First-principles data

r²SCAN run on Ti₅TaNb₂ (space group Cm) finished: average Ti Bader charge = 0.68 e, average Ta Bader charge = -1.49 e, average Nb Bader charge = -0.96 e
r²SCAN run on Mn₃Bi₂Se₂ (space group C2/m) finished: average Mn Bader charge = 0.79 e, average Bi Bader charge = -0.33 e, average Se Bader charge = -0.86 e